Computed values

When RuCuSn [No. 129] is calculated with PET-MAD-S 1.6 (machine-learned potential), the conventional cell volume is 92.14 Å³, the number of atoms in the cell is 6 and the volume per atom is 15.36 Å³. When Nb4MoC2N3 [P-6m2] is calculated with AM05, the unit cell volume is 106.0 Å³, the number of atoms in the cell is 10 and the volume per atom is 10.60 Å³. We ran r2SCAN meta-GGA on ordered InTe0.5S0.5 [No. 123] and found that its volume of the conventional unit cell (4 atoms) is 106.5 Å³. When HfZrV4Mo2C6 [No. 6] is calculated with r2SCAN meta-GGA, the volume of the conventional unit cell (14 atoms) is 157.6 Å³ and the volume per atom is 11.26 Å³. We ran r2SCAN meta-GGA on HfMoC2 [P63/mmc] and found that its volume of the conventional unit cell is 89.47 Å³, its number of atoms in the cell is 8 and its volume per atom is 11.18 Å³. We ran DFT (PBEsol) on TaNbRu2Cu4 [No. 25] and found that its unit-cell volume (8 atoms) is 107.4 Å³ and its volume per atom is 13.43 Å³. We ran r2SCAN+D3(BJ) on C7H9NO2Se [P1] (remark: doubtful: the cell isn't fully relaxed) and found that its cell volume V is 388.1 Å³ and its number of atoms in the cell is 40. We ran DFT-LDA on SnCuP [No. 189] and found that its cell volume is 153.3 Å³ and its number of atoms in the cell is 9. When Pb4Sn4S4TeSe3 [No. 139] is calculated with DFT-LDA, the cell volume is 833.1 Å³, the number of formula units Z is 2 and the volume per atom is 26.03 Å³. We ran r2SCAN meta-GGA on Lu6WO12 [No. 148] and found that its unit cell volume (hexagonal axes) is 727.9 Å³, its number of atoms in the cell is 57 and its volume per atom is 12.77 Å³. When SnAuAgIn [No. 119] is calculated with MACE-MPA-0 (machine-learned potential), the unit cell volume (Z = 2) is 173.4 Å³. When ScB3N4 [Pm] is calculated with PET-MAD-S 1.6 (machine-learned potential), the unit cell volume (8 atoms) is 65.23 Å³. We ran r2SCAN meta-GGA on V5Cu [No. 10] and found that its unit cell volume is 77.76 Å³ and its number of formula units Z is 1. When SrAl2C2 [No. 164] is calculated with r2SCAN meta-GGA, the unit cell volume (5 atoms) is 70.63 Å³. We ran r2SCAN meta-GGA on SnTa3S6 [P63/mcm] and found that its unit-cell volume is 423.4 Å³ and its number of formula units Z is 2. We ran r2SCAN+rVV10 on NiPS [P3m1] and found that its cell volume is 43.59 Å³, its number of formula units Z is 1 and its volume per atom is 14.53 Å³. When LaRh [Pm-3m] is calculated with r2SCAN+rVV10, the volume of the unit cell is 45.12 Å³ and the number of formula units Z is 1. We ran r2SCAN meta-GGA on Tb2Ti3Ge4 [No. 62] and found that its unit cell volume (36 atoms) is 679.0 Å³ and its volume per atom is 18.86 Å³. We ran HSE06 hybrid DFT on ilmenite NaSbO3 and found that its volume of the unit cell (hexagonal axes, 30 atoms) is 391.5 Å³. We ran r2SCAN meta-GGA on ordered Sn0.375Ge0.625 [No. 215] and found that its unit cell volume (8 atoms) is 218.1 Å³ and its volume per atom is 27.26 Å³. When RuTeSe [No. 198] is calculated with r2SCAN+rVV10, the volume of the conventional unit cell (12 atoms) is 237.6 Å³ and the volume per atom is 19.80 Å³. When HoDy2Ni [No. 62] is calculated with DFT (PBE), the volume of the conventional unit cell is 409.1 Å³ and the number of atoms in the cell is 16. We ran rev-vdW-DF2 on SnMoSTe3 [No. 156] and found that its volume of the unit cell (6 atoms) is 157.5 Å³. We ran SevenNet-0 (machine-learned potential) on Ba3NbTi2O9 [No. 123] and found that its unit cell volume (15 atoms) is 203.9 Å³.